First-principles data

r2SCAN gives BiPt2Pd6 (space group No. 12) a worst-axis resistivity scaling figure of merit ρ0 × λ of 14.7 ×10⁻¹⁶ Ω m².

r2SCAN gives Ca2NiSn3 (space group Cm) a DOS at the Fermi level (SOC included) of 0.58 per eV per atom.

r2SCAN+rVV10 gives rhombohedral CdCN2(01-12)/hexagonal LaBr3(10-11) a W_sep of 0.35 J/m2, a shortest nearest-neighbor distance across the interface of 2.42 Å and an interfacial dipole of -0.82 eV.

GFN1-xTB (tight binding) gives 1T-TiS2 (+2% axial strain along [11-20] at fixed cross-section) (remark: doubtful: it relaxed to a cell whose proportions differ from the given one's by over 8%) a lowest q = 0 optical phonon frequency ν_opt (minus sign if imaginary) of 216.2 cm⁻¹.

r2SCAN+rVV10 gives amorphous B45Si32N23 at 2.459 g/cm³ (remark: a learned potential made the glass; the alloy has partly unmixed) a specific heat capacity in the harmonic approximation at 100 K of 0.229 J/g·K, a specific heat capacity in the harmonic approximation at 150 K of 0.412 J/g·K, a specific heat capacity in the harmonic approximation at 200 K of 0.579 J/g·K, a specific heat capacity in the harmonic approximation at 250 K of 0.722 J/g·K, a specific heat capacity in the harmonic approximation at 300 K of 0.841 J/g·K and a specific heat capacity in the harmonic approximation at 400 K of 1.02 J/g·K.

r2SCAN + SOC gives electrons in the conduction band of TaAg3Te4 (space group No. 215) (remark: The undoped crystal's own electrons and holes change the coefficient by 10 μV/K or more up to 10¹⁸ per cm³ at 900 K, and the second set's often at heavier doping and lower temperature too. Those values hang on the gap, and on giving electrons and holes the same relaxation time. r2SCAN usually makes a gap too narrow. HSE06 gives these bands a gap of 1.75 eV) a 600 K Seebeck coefficient when doped to 1e+18 carriers per cubic centimeter of -692 μV K⁻¹, a 600 K Seebeck coefficient when doped to 1e+19 carriers per cubic centimeter of -494 μV K⁻¹, a 600 K Seebeck coefficient when doped to 1e+20 carriers per cubic centimeter of -297 μV K⁻¹ and a 600 K Seebeck coefficient when doped to 1e+21 carriers per cubic centimeter of -107 μV K⁻¹.

r2SCAN+rVV10 predicts that ZnRbCl3 (space group No. 36) has a mh* along a of 0.84 m0, a hole eff. mass (c direction) of 9.4 m0 and a hole effective mass along the b axis of 20 m0.

r2SCAN gives In3Mg9Ba2 (space group No. 15) a plasma energy ħω_p of 2.33 eV, a root-mean-square Fermi velocity of 4.05 ×10⁵ m/s, a ρ·λ of 39.8 ×10⁻¹⁶ Ω m², a lowest Drude plasma frequency of 2.21 eV, a maximum plasma energy ħω_p of 2.49 eV and a product of resistivity and electron mean free path along the most favourable axis of 35.7 ×10⁻¹⁶ Ω m².

r2SCAN gives Ca2Rh (space group C2/m) a Rh 4d PDOS per atom integrated over occupied states of 9.0 and an occupied Rh 4d band center relative to the Fermi level of -1.69 eV.

r2SCAN+U gives PbFe2P4O14 (space group No. 2) a C45 of 13.1 GPa, a C46 of 4.9 GPa and a C56 of 8.1 GPa.

r2SCAN+SOC predicts that MoW5N6 (space group No. 156) ((0001) in-plane biaxial strain of +2%) has a computed electronic band gap of 0.00 eV.

sX-LDA predicts that Bi2PbBa2 (space group No. 36) has a computed electronic band gap of 0.23 eV.

PBEsol predicts that SnMo2N (space group No. 160) has a lowest q = 0 optical phonon frequency ν_opt (minus sign if imaginary) of 88.73 cm⁻¹.

r2SCAN predicts that Cm2Rh3Cu (space group R-3m) has a Cu 3d PDOS per atom integrated over occupied states of 9.6 and an occupied Cu 3d band center relative to the Fermi level of -3.04 eV.

HSE06 predicts that Mo_{Al} in non-crystalline O0.6Al0.4 (remark: this method missed its lab check; a learned potential made the glass; only 2 of 6 sites gave a value) has a σ[ε_vert(0→-1) − E_VBM] over sites of 0.05 eV.

r2SCAN+U predicts that Np3CmO8 (space group No. 2) has an energy above hull (E_hull) of 15 meV atom⁻¹, a D_calc of 11.21 g/cm³ and a total magnetic moment of 15 μB per formula unit.

PBEsol predicts that Au6Fr2SeS3 (space group No. 8) has a heat of formation of -0.42 eV atom⁻¹.

r2SCAN gives Y2MoAl3 (space group R-3m) a C11 of 168 GPa, a C12 of 47.7 GPa, a C13 of 61.0 GPa, a C33 of 192 GPa, a C44 of 70.2 GPa and a C14 of 9.6 GPa.

r2SCAN+rVV10 predicts that Ccce AuSn4(010) on P21/m TiS3(10-1) has a shortest nearest-neighbor distance across the interface of 2.67 Å and an interfacial dipole of -0.54 eV.

r2SCAN+rVV10 gives Cu5LiI6 (space group No. 156) a V/N of 26.8 Å^3/atom.

r2SCAN gives Al2NiHf3C (space group No. 227) an average partial charge on hafnium by Bader partitioning of 1.45 e, an average partial charge on nickel by Bader partitioning of -2.64 e, an average partial charge on aluminum by Bader partitioning of 0.31 e and an average partial charge on carbon by Bader partitioning of -2.33 e.

r2SCAN gives ZnPbF6 (space group No. 148) (temp. 300 K) a phonon frequency below which 50% of the heat is carried of 46 cm⁻¹ and a phonon frequency below which 90% of the heat is carried of 110 cm⁻¹.

r2SCAN gives V4YGd3O16 (space group No. 21) a heat of formation of -3.26 eV atom⁻¹.

r2SCAN+rVV10 predicts that Rb4PoO (space group No. 63) has an electric field gradient Vzz at Po of -9.00 ×10²¹ V/m², a polonium electric field gradient (EFG) asymmetry parameter of 0.87, an electric field gradient Vzz at O of 2.07 ×10²¹ V/m², an oxygen electric field gradient (EFG) asymmetry parameter of 0.60, an absolute value of the nuclear quadrupole coupling constant of oxygen of 1.28 MHz and a highest ν_NQR(O) of 0.362 MHz.